First-principles data

compound  space group  functional  remark  magnetic moment [μB per formula unit]
As4S  C2/c  DFT (r2SCAN)  -  0.00
manganese aluminum germanide (Mn₃Al₉Ge)  P6₃/mmc  DFT (r2SCAN)  -  0.00
alpha-ferric oxide  R-3c  LAK  -  0.00
Ta₂NiO₄Se₂  C2/c  r²SCAN+rVV10  the magnetic order is undecided  0.00
barium zinc germanide (Ba₂Zn₅Ge₃)  Ibam  DFT (r2SCAN)  -  0.00
magnesium hexafluorosilicate  P312  DFT (r2SCAN)  -  0.00
cesium barium plutonium oxide (Cs₄BaPu₃O₁₂)  R-3  r²SCAN+U  -  0.00
gallium zirconium telluride (Ga₂ZrTe₄)  P-3m1  DFT (r2SCAN)  -  0.00